DFT results

rev-vdW-DF2 run on ordered GeS0.5Se0.5 (space group P21/m), 2D sheet, 2 layers finished: energy of cleavage = 0.5 J/m²